(10-14)-oriented BeB12C2 surface in R-3m, outermost layer Be, subsurface 3 B, from the bulk band edges / DFT-HSE06 / surface IP: 5.66 eV
(001)-oriented BiSbSe3 surface in Pnma, outermost layer Se, subsurface Sb, from the bulk band edges / r²SCAN+rVV10 / surface IP: 5.58 eV
(001)-oriented foordite tin niobate surface, 5.6 Å thick film / r²SCAN+D3(BJ) (remark: doubtful: the cells may differ in a second way, such as a distortion that only some of them made, so their differences needn't come from the stated change) / surface IP: 7.25 eV
(131)-oriented Na2PdO3 surface in C2/m, outermost layer O, subsurface Na2PdO, from the bulk band edges / DFT-r2SCAN / surface IP: 4.83 eV
(110)-oriented La3BiO7 surface in Cmcm, outermost layer a half-occupied layer of O, subsurface 3 O, from the bulk band edges / DFT-HSE06 / surface IP: 6.43 eV
(10-1)-oriented NaAuS4O14 surface in P2_1/c, outermost layer a half-occupied layer of O, subsurface O, S, 2 O, a half-occupied layer of O, S, a half-occupied layer of O, O, O, NaAu, O, S, O, O, 2 O, a half-occupied layer of O and S, from the bulk band edges / DFT-r2SCAN / surface IP: 9.23 eV
barium manganese fluoride (BaMnF4) in Cmc2_1, (010) face / r²SCAN+U / surface IP: 5.53 eV
(11-20)-oriented MgInAlF6 surface in P312, outermost layer F, subsurface F and F, from the bulk band edges / DFT-HSE06 / surface IP: 7.02 eV
(110)-oriented BeZnSn2As4 surface in I-42m, outermost layer a half-occupied layer of As, subsurface BeZnAs2, from the bulk band edges / DFT-r2SCAN / surface IP: 5.14 eV
(100)-oriented Rb2MgCl2Br2 surface in I4/mmm, 10.0 Å thick film / HSEsol / surface IP: 6.59 eV
(0001)-oriented Bi3SbS6 surface in R-3m / r²SCAN+rVV10 / surface IP: 6.07 eV
(2-1-13)-oriented TbAg3Te3 surface in R-3 / r²SCAN+rVV10 (remark: 4f levels left out) / surface IP: 5.11 eV